DFT results

With r2SCAN meta-GGA, we obtain for B2 PdAl (Pm-3m) an electrons per atom (filled shells, Pd 4d) of 9.4, a band centre from the Fermi level (filled shells, Pd 4d) of -4.14 eV, an electrons per atom (filled shells, Al 3p) of 2.2 and a band centre from the Fermi level (filled shells, Al 3p) of -4.34 eV.

Calculations on 6H-Ba₃YRu₂O₉ with r2SCAN meta-GGA yield a rms displacement along one axis at 298 K (Ba) of 0.092 Å, a rms displacement along one axis at 298 K (Y) of 0.061 Å, a rms displacement along one axis at 298 K (Ru) of 0.058 Å and a rms displacement along one axis at 298 K (O) of 0.097 Å.

With r2SCAN meta-GGA, we obtain for the titanium tungsten iron boride Ti₂WFe₅B₂ (P4/mbm, No. 127) a colour CIELAB (L*) of 83, a colour CIELAB (a*) of -2, a colour CIELAB (b*) of 1 and a colour CIELAB (C*) of 2.

Calculations on Y6Si2AsS3 (C2/m) with r2SCAN meta-GGA yield a states at the Fermi level of 0.18 per eV per atom.